First-principles data

Calculations on Sr2AmNbO6 [P21/c] with r2SCAN meta-GGA yield a strontium electric field gradient (Vzz) of -5.23 ×10²¹ V/m², a quadrupole asymmetry parameter for strontium of 0.20, an abs(CQ) for Sr of 38.6 MHz, a max. NQR freq. (Sr) of 6.41 MHz, a niobium electric field gradient (Vzz) of 1.73 ×10²¹ V/m² and a quadrupole asymmetry parameter for niobium of 0.87.
With r2SCAN meta-GGA, we obtain for V6AuSb [Pm-3] a vanadium electric field gradient (Vzz) of 2.65 ×10²¹ V/m², a quadrupole asymmetry parameter for vanadium of 0.49, an abs(CQ) for V of 3.33 MHz, a max. NQR freq. (V) of 0.696 MHz, an antimony electric field gradient (Vzz) of 2.30 ×10²¹ V/m² and a quadrupole asymmetry parameter for antimony of 0.00.